Computed values

DFT-r2SCAN predicts that MgPd2Cu (Fm-3m) has a small-sphere absorption in water over the 400–700 nm range of 22 μm²/μm³ and a small-sphere absorption in water over the 700–1350 nm range of 4.7 μm²/μm³.
r2SCAN+rVV10 gives GdCu16Cd8Sn7Te23S8I (P1) (remark: the magnetic order is undecided) a maximum atomic magnetic moment μ_max of 6.97 μ_B, a saturation magnetisation μ_0M_s of 0.05 T and an energy change from FM to the most stable non-FM ordering of 0.0 meV per magnetic atom.
DFT-r2SCAN predicts that CuGeNbO5 (Pca2_1, #29) (treated as non-magnetic) has a cell volume per atom of 11 A^3/atom.
DFT-r2SCAN gives BaPd2Au3 intermetallic (P6/mmm, #191) a CIE 1976 lightness of 75, a colour parameter a* of 1, a b* coordinate in CIELAB colour space of -1 and a chroma C* of 2.
DFT-r2SCAN gives magnesium vanadium oxide (MgV2O4) (Pbcm, #57) a mean-field critical temperature of 564 K and an asymptotic Curie temperature of -301 K. In experiments on MgV2O4 (spinel, Fd-3m), the Curie-Weiss temperature is -750 K.
TASK gives CrNbZn4 (F-43m) a computed band gap of 0.0 eV.
DFT-HSE06 gives copper aluminum telluride (CuAlTe2) (R3m, #160) (under uniaxial strain of +1.5% in the [1-100] direction) a cell volume per atom of 28 A^3/atom.
DFT-PBEsol gives AgCuSn intermetallic (Imm2, #44) (remark: without LO-TO splitting) a highest optical phonon frequency at Γ of 173 cm-1.
r2SCAN with HSE06 band edges gives interstitial Mg in MgZn7O8 (Cm) (remark: further charges may be stable) a (2+/1+) CTL above the VBM of 2.64 eV, a (2+/1+) CTL below the CBM of 0.18 eV, a (1+/0) CTL above the VBM of 2.77 eV and a (1+/0) CTL below the CBM of 0.04 eV.
r2SCAN+U gives perovskite KNiF3 (Pm-3m) an rms atomic displacement of potassium per Cartesian direction at 0 K of 0.058 angstrom, an rms atomic displacement of nickel per Cartesian direction at 0 K of 0.039 angstrom and an rms atomic displacement of fluorine per Cartesian direction at 0 K of 0.065 angstrom.
r2SCAN+rVV10 with HSE06 band edges gives an oxygen-for-nitrogen substitution (ON) in PbC12N4H10Br2 (P-1, #2) (2i site at (0.49, 0.56, 0.47), in equilibrium with the host's decomposition products) (remark: further charges may be stable) a defect formation energy ΔHD,q (q = +1, EF = EV) of 1.12 eV, a defect formation energy ΔHD,q (q = 0, EF = EV) of 1.93 eV and a defect formation energy ΔHD,q (q = -1, EF = EV) of 5.15 eV.
DFT-r2SCAN gives Pt6Zn5In intermetallic (Immm, #71) a 44 component of the elastic stiffness tensor in Voigt notation of 72.2 GPa, a 55 component of the elastic stiffness tensor in Voigt notation of 107 GPa and a 66 component of the elastic stiffness tensor in Voigt notation of 77.6 GPa.
r2SCAN and r2SCAN+rVV10 predicts that Mg(NH3)2Br2 (Pnma, #62) has an ε_inf of 2.81, a lattice contribution to the static dielectric constant of 2.61, a real part of the refractive index of 1.68, a birefringence Δn of 0.024, a sub-bandgap reflectance of 0.064 and an electronic polarisability of 12.3 Å³ per formula unit.
r2SCAN+rVV10 gives C15H12AuNO2 (P-1, #2) a number of electrons in occupied 2p states per N atom of 3.2, a VBM-referenced center of mass of the occupied N 2p partial DOS of -5.54 eV, a number of electrons in occupied 1s states per H atom of 0.7, a VBM-referenced center of mass of the occupied H 1s partial DOS of -5.55 eV, a number of electrons in occupied 5d states per Au atom of 9.5 and a VBM-referenced center of mass of the occupied Au 5d partial DOS of -2.32 eV.
r2SCAN+rVV10 predicts that C22H20CuN4O6 (P-1) has an electron effective mass mn* (density of states) of 12 mₑ, a 300 K effective density of conduction-band states NC of 1e+21 cm^-3, an energy distance to the next-lowest conduction band with the same spin orientation of 0.01 eV, a separation between Ec↑ and Ec↓ of 0.02 eV, a mh of 48 mₑ and a DOS effective mass m*_DOS (holes) of 9.4 mₑ.
r2SCAN+rVV10 gives thallium terbium selenide (TlTbSe2) (R-3m, #166) a bulk-to-shear modulus ratio of 1.71, a longitudinal wave velocity of 3.30 km/s, a transverse acoustic velocity of 1.89 km/s, a mean sound velocity vm of 2.10 km/s, a Debye temperature of 204 K and a κph,min of 0.42 W/m-K.
DFT-PBEsol gives Hf5W4 intermetallic (I4/mmm, #139) an E_form of 0.1 eV/atom.
r2SCAN+rVV10 with HSE06 band edges predicts that Cr on Mg's site in Er2MgSe4 (Fd-3m) (in the growth that favours it most) has a defect formation energy ΔHD,q (q = +2, EF = EV) of 0.07 eV, a defect formation energy ΔHD,q (q = +1, EF = EV) of 0.20 eV, a defect formation energy ΔHD,q (q = 0, EF = EV) of 0.92 eV and a defect formation energy ΔHD,q (q = -1, EF = EV) of 2.66 eV.
DFT-r2SCAN gives SrMg2O3 (Immm) a Mg NQCC (absolute value) of 4.62 MHz and a highest zero-field quadrupole resonance frequency of the Mg nuclei of 1.38 MHz.
DFT-r2SCAN predicts that lanthanum titanium tin oxide (LaTiSnO6) (I-4, #82) has a cell volume per atom of 14 A^3/atom.
DFT-r2SCAN gives yttrium thorium nitride (YThN2) (R-3m, #166) a ρ of 9.04 g/cc, a formation energy ΔEcp relative to the most competing phases of 31 meV atom⁻¹, an atomisation energy per atom of 6.73 eV/atom and an electronic density of states at the Fermi level N(EF) of 0.27 per eV per atom.
MS-B86bl predicts that a (11-20) slab of PbSn2Se2Te (P3m1, #156) (4.3 Å thick film) has a valence band maximum below the vacuum level of 4.7 eV.
r2SCAN+rVV10 predicts that C22H36F8I2N2O2 (P-1, #2) has a mean Bader basin volume V_Bader of C of 7.6 Å³, a mean Bader basin volume V_Bader of H of 6.9 Å³, a mean Bader basin volume V_Bader of O of 13.7 Å³, a mean Bader basin volume V_Bader of N of 8.6 Å³, a mean Bader basin volume V_Bader of I of 45.5 Å³ and a mean Bader basin volume V_Bader of F of 15.3 Å³.
DFT-r2SCAN gives a (010) slab of BeZnGe2As4 (Pc, #7) a surface energy per unit area of 0.7 J/m².